First-principles data

Sr2TaReO6 (Fm-3m) by PBEsol -> unit-cell volume 503.6 Å³, number of formula units Z 4, volume per atom 12.59 Å³
GeSSe (Cc) by LDA -> unit-cell volume 283.1 Å³, number of atoms in the cell 12
Hf2Mo3Si4 (P21/c) by r²SCAN -> cell volume 276.8 Å³, number of formula units Z 2
CsCl-type LiAg by r²SCAN -> unit cell volume 31.14 Å³, number of formula units Z 1, volume per atom 15.57 Å³
Y6Mg23Co (Fm-3m) by r²SCAN -> cell volume V 2915 Å³, number of formula units Z 4
ordered ZnTe0.5S0.5 (Cm) by r²SCAN -> unit cell volume (16 atoms) 379.8 Å³
ThGeO4 (I41/amd) by r²SCAN -> unit cell volume (24 atoms) 345.4 Å³
Ca3Ag3P2Bi (P-6) by PBEsol -> unit cell volume 191.0 Å³, number of formula units Z 1
Ba2CaTaS6 (C2/m) by r²SCAN+D3(BJ)-ATM -> cell volume 509.7 Å³, number of atoms in the cell 20, volume per atom 25.48 Å³
K3B6O10Cl (R3m) by rev-vdW-DF2 -> cell volume (hexagonal axes) 782.4 Å³, number of formula units Z 3
Ti3Al5 (Fmm2) by r²SCAN -> unit-cell volume (32 atoms) 520.8 Å³
Ru4CSi3 (R3) by PBEsol -> unit cell volume (hexagonal axes, Z = 3) 296.6 Å³